Computed values

| Compound | Space group | Case | Functional | Median free path (heat carriers) [nm] | Median speed (heat carriers) [km/s] | Median lifetime (heat carriers) [ps] |
|---|---|---|---|---|---|---|
| omeiite (OsAs2) | Pnnm, no. 58 | at a temperature of 300 K | r²SCAN | 61 | 2.8 | 22 |
| Pb8MnSi6O21 | R-3c, no. 167 | at a temperature of 300 K | r²SCAN+U | 7.7 | 1.6 | 3.9 |